tetragonal GeSi₂ [I4̄m2] / LDA / conventional cell volume (Z = 4) 242.8 Å³
monoclinic ScCrHfO₅ [Cc] / PBE / conventional cell volume (32 atoms) 366.1 Å³